Calculated properties

CoPdAgIn (space group Pmmm, No. 47) by hybrid DFT (HSE06) -> magnetic moment per atom 0.48 μ_B/atom
CrRh3 (space group Pm-3m), +2% biaxial strain in the (001) plane by DFT (LDA) -> magnetic moment per atom 0.28 μ_B/atom
Fe$_2$NiPt$_8$ (space group C2/m, No. 12) by DFT (r2SCAN) -> magnetic moment per atom 0.93 μ_B/atom
Cr3Ni5 (space group Cmmm) by DFT (r2SCAN) -> magnetic moment per atom 0.55 μ_B/atom
Ca$_3$NbO$_6$ (space group R$\bar{3}$, No. 148) by DFT (r2SCAN) -> magnetic moment per atom 0.10 μ_B/atom
NiPtPb$_3$ (space group Pnma, No. 62) by DFT (PBEsol) -> magnetic moment per atom 0.00 μ_B/atom
PuAm4O10 (space group I4/mmm) by DFT (r2SCAN) -> magnetic moment per atom 1.60 μ_B/atom
stannite CuZn$_2$InSe$_4$ by hybrid DFT (HSE06) -> magnetic moment per atom 0.00 μ_B/atom
MnCr$_2$O$_4$ (space group Fd$\bar{3}$m, No. 227) by r2SCAN+U -> magnetic moment per atom 0.14 μ_B/atom [measured: saturation moment per atom = 0.171 μB (spinel)]
Li2MgSi4Se2S2 (space group P-3m1) by r2SCAN+rVV10 -> magnetic moment per atom 0.00 μ_B/atom
VCrIr$_2$ (space group P4/mmm, No. 123) by DFT (r2SCAN) -> magnetic moment per atom 0.00 μ_B/atom
La$_5$Sc (space group P$\bar{6}$2m, No. 189) by DFT (r2SCAN) -> magnetic moment per atom 0.00 μ_B/atom